formula & space group & theory & result & experiment \\
\hline
hexagonal MnCo$_3$ & #187 & PBEsol+DMFT & electronic specific heat coefficient 29.608 mJ/(mol K²) & - \\
tetragonal strontium sulfate (SrSO4) & #141 & PBEsol & min. optical phonon freq. at Γ (imag. as negative) 80.88 cm-1; mean linear thermal expansivity at 300 K 10.09 ppm/°C; CTE perpendicular to c at 300 K 10.27 ppm/°C; CTE ∥ c at 300 K 9.712 ppm/°C; thermodynamic Grüneisen parameter γ$_{th}$ at 300 K 0.980; C$_p$ at 300 K 102.48 J/(mol K) & SrSO4 (celestite, Pnma): heat capacity 100 J/(mol K) \\
monoclinic Bi$_2$Sn$_4$Se$_7$ & #12 & r2SCAN+rVV10, quasi-harmonic to first order, at constant pressure, with the electrons' part, if any & heat capacity at constant pressure at 300 K (r2SCAN) 329 J/(mol K) & - \\
monoclinic Sr$_4$Dy$_2$NiAl$_2$O$_{11}$ & #12 & first-order quasi-harmonic phonons in HSE06 (with r2SCAN's k-mesh correction) & mean linear thermal expansivity α$_V$/3 at 300 K from HSE06 10.9 ppm/°C; HSE06 average coefficient of linear thermal expansion between 300 and 1000 K 12.3 ppm/°C; average Grüneisen parameter at 300 K (HSE06) 1.71; HSE06-calculated thermal pressure slope α$_V$·K$_T$ at 300 K 4.48 MPa/K; Reuss bulk modulus B$_R$ at 300 K (HSE06) 132.4 GPa; isobaric molar heat capacity at 300 K using the HSE06 hybrid functional 404 J/(mol K) & - \\
MgPtCuAl & F-43m & r²SCAN & energy above hull (E$_{hull}$) 44 meV per atom; cohesive energy (E$_{coh}$) 4.36 eV per atom; total density of states (TDOS) at E$_F$ 0.28 per eV per atom; bare linear specific-heat coefficient γ$_b$ 2.64 mJ/(mol K²); ρ 8.96 g/cc; DFT+SOC formation energy -0.630 eV per atom & - \\
hexagonal Hf$_4$Ti$_3$ & #176 & r²SCAN & energy above hull (E$_{hull}$) 49 meV per atom; cohesive energy (E$_{coh}$) 5.61 eV per atom; total density of states (TDOS) at E$_F$ 0.85 per eV per atom; bare linear specific-heat coefficient γ$_b$ 14.07 mJ/(mol K²); ρ 10.07 g/cc; DFT+SOC formation energy 0.035 eV per atom & - \\
hexagonal Rb$_5$Hg$_3$F$_{12}$ & #189 & r²SCAN & energy above hull (E$_{hull}$) 3 meV per atom; cohesive energy (E$_{coh}$) 3.03 eV per atom; total density of states (TDOS) at E$_F$ 0.39 per eV per atom; bare linear specific-heat coefficient γ$_b$ 18.6 mJ/(mol K²); ρ 5.31 g/cc; DFT+SOC formation energy -2.243 eV per atom & - \\
monoclinic Mn$_2$Ga$_9$ & #14 & r²SCAN & energy above hull (E$_{hull}$) 103 meV per atom; cohesive energy (E$_{coh}$) 2.93 eV per atom; total density of states (TDOS) at E$_F$ 0.32 per eV per atom; bare linear specific-heat coefficient γ$_b$ 8.1 mJ/(mol K²); ρ 6.58 g/cc & - \\